Calculated properties

AsInPbCl6 (#149) | SevenNet-0 (machine-learned potential) | volume of the conventional unit cell (Z = 1): 299.4 Å³
ZrRhGa (#189) | PET-OMat-S (machine-learned potential) | volume of the conventional unit cell (Z = 3): 155.0 Å³ | volume per atom: 17.22 Å³
GaGeS (R-3m) | r2SCAN+rVV10 | volume of the conventional unit cell (hexagonal axes, 18 atoms): 398.5 Å³
NiPd2O5 (#2) | r2SCAN+U+rVV10 | volume of the conventional unit cell: 858.4 Å³ | number of formula units Z: 10
Mg2Y6Ga3Si (#107) | r2SCAN+D3(BJ)-ATM | volume of the conventional unit cell: 566.7 Å³ | number of atoms in the cell: 24
Sr2YAgSe4 (#10) | SevenNet-l3i5 (machine-learned potential) | volume of the conventional unit cell: 221.5 Å³ | number of formula units Z: 1 | volume per atom: 27.68 Å³
MnPb2 (I4/mcm) | HSE06 hybrid DFT | volume of the conventional unit cell (Z = 4): 310.3 Å³ | volume per atom: 25.86 Å³
V2RhNi (#123) | PET-OMat-S (machine-learned potential) | volume of the conventional unit cell: 51.51 Å³ | number of formula units Z: 1 | volume per atom: 12.88 Å³
MgO (P42/mnm) | r2SCAN meta-GGA | volume of the conventional unit cell: 98.72 Å³ | number of formula units Z: 4
HfGeO4 (I-4m2) | DFT-LDA | volume of the conventional unit cell (Z = 2): 143.6 Å³
Ca2BC2N2(CN) (#160) | r2SCAN meta-GGA | volume of the conventional unit cell (hexagonal axes, 27 atoms): 404.7 Å³
HfTiO4 (#12) | DFT (PBE) | volume of the conventional unit cell: 314.7 Å³ | number of atoms in the cell: 24
Sc2GeTe (#194) | r2SCAN meta-GGA | volume of the conventional unit cell: 187.3 Å³ | number of formula units Z: 2
PtCuCo (#216) | DFT (PBEsol) | volume of the conventional unit cell: 171.3 Å³ | number of atoms in the cell: 12
Sr6SbSe4 (#63) | r2SCAN+rVV10 | volume of the conventional unit cell: 1452 Å³ | number of formula units Z: 4
Y2PSe (#123) | r2SCAN+rVV10 | volume of the conventional unit cell: 92.24 Å³ | number of formula units Z: 1 | volume per atom: 23.06 Å³
WPd4 (#166) | DFT (PBEsol) | volume of the conventional unit cell (hexagonal axes, 15 atoms): 221.0 Å³
NaLi3Au4Br8 (#166) | PET-MAD-S 1.6 (machine-learned potential) | volume of the conventional unit cell (hexagonal axes, 48 atoms): 1340 Å³
BaTiO3 (#38) | DFT (PBE) | volume of the conventional unit cell: 135.0 Å³ | number of formula units Z: 2
GeSi4C (#156) | PET-MAD-S 1.6 (machine-learned potential) | volume of the conventional unit cell: 104.3 Å³ | number of atoms in the cell: 6 | volume per atom: 17.38 Å³
BeSi30N40 (#6) | r2SCAN meta-GGA | volume of the conventional unit cell: 729.9 Å³ | number of formula units Z: 1
PrAu2Al2 (P4/nmm) | r2SCAN meta-GGA | volume of the conventional unit cell (Z = 2): 203.7 Å³
BaHg2CTe (#156) | DFT-LDA | volume of the conventional unit cell: 124.9 Å³ | number of atoms in the cell: 5
TiFe5Co3 (#44) | EAM (force field) | volume of the conventional unit cell (Z = 2): 214.9 Å³
Zn3CoN (#123) | SCAN+rVV10 | volume of the conventional unit cell: 61.40 Å³ | number of atoms in the cell: 5
CuCoNi2 (#166) | EAM (force field) | volume of the conventional unit cell (hexagonal axes, Z = 3): 134.1 Å³
CdZn3O4 (R-3m) | MACE-MPA-0+D3(BJ) (machine-learned potential) | volume of the conventional unit cell (hexagonal axes): 256.9 Å³ | number of formula units Z: 3
A15 Nb3Au | DFT (PBEsol) | volume of the conventional unit cell (8 atoms): 138.6 Å³
BiSb3Se3Te3 (#160) | PBE+D3 | volume of the conventional unit cell (hexagonal axes, 30 atoms): 921.6 Å³
CaZrO3 (#127) | rigid-ion Morse (force field) | volume of the conventional unit cell: 133.5 Å³ | number of atoms in the cell: 10
Rb2Ba3Sr3 (R3m) | SevenNet-0 (machine-learned potential) | volume of the conventional unit cell (hexagonal axes): 1524 Å³ | number of atoms in the cell: 24
Be2Sn2P3Sb (P1) | PET-OMat-S (machine-learned potential) | volume of the conventional unit cell (8 atoms): 176.0 Å³ | volume per atom: 22.00 Å³